Computed values

Q: What does r2SCAN-L give for Pt$_{2}$B (space group P6$_{3}$/mmc, #194)?
A: The unit cell volume is 78.66 Å³ and the number of formula units Z is 2.

Task: estimate the optB88-vdW result for CoPtCu (space group P4/nmm).
Answer: unit cell volume 77.70 Å³ and number of atoms in the cell 6

Task: estimate the PBEsol result for ZrFe$_{6}$Si$_{6}$ (space group P6/mmm, #191) (remark: not the ground state).
Answer: unit cell volume 157.0 Å³ and number of formula units Z 1

Q: What does SevenNet-l3i5 (machine-learned potential) give for NiInSn (space group F-43m)?
A: The unit cell volume is 243.2 Å³ and the number of formula units Z is 4.

Q: What does r2SCAN+rVV10 give for Mo13N24 (space group P-6m2)?
A: The unit cell volume (Z = 1) is 350.4 Å³.

Task: estimate the SevenNet-0 (machine-learned potential) result for Ga2BiPO8 (space group Cmmm).
Answer: unit cell volume (Z = 2) 253.4 Å³ and volume per atom 10.56 Å³

Task: estimate the r2SCAN result for KMnW$_{2}$O$_{8}$ (space group C2/c, #15).
Answer: unit cell volume (Z = 4) 795.4 Å³

Task: estimate the r2SCAN result for GaAsO$_{4}$ (space group C222$_{1}$, #20).
Answer: unit cell volume (Z = 4) 355.2 Å³

Q: What does WC give for SiC (space group P63/mmc)?
A: The unit cell volume (Z = 2) is 34.07 Å³ and the volume per atom is 8.516 Å³.

Q: What does r2SCAN+rVV10 give for Li$_{2}$AuBi$_{2}$ (space group I4$_{1}$/amd, #141)?
A: The unit cell volume (Z = 4) is 479.6 Å³ and the volume per atom is 23.98 Å³.

Task: estimate the WC result for Nb$_{3}$Sn (space group Pm-3m, #221).
Answer: unit cell volume (4 atoms) 73.36 Å³ and volume per atom 18.34 Å³

Q: What does r2SCAN give for ScHf$_{2}$Ni$_{9}$ (space group R-3m, #166)?
A: The unit cell volume (hexagonal axes) is 463.7 Å³ and the number of formula units Z is 3.

Q: What does PBE+U give for SrEu$_{2}$BiSb$_{4}$ (space group I4/mcm, #140)?
A: The unit cell volume is 1041 Å³ and the number of atoms in the cell is 32.

Q: What does PBEsol give for PdFe (space group Pm-3m, #221) (remark: not the ground state)?
A: The unit cell volume is 27.13 Å³ and the number of formula units Z is 1.

Task: estimate the r2SCAN+D3(BJ) result for AlSeAt (space group C2/m, #12).
Answer: unit cell volume 405.7 Å³ and number of atoms in the cell 12

Q: What does Stillinger-Weber (force field) give for Zn2Hg2STe3 (space group P3m1)?
A: The unit cell volume is 229.3 Å³ and the number of formula units Z is 1.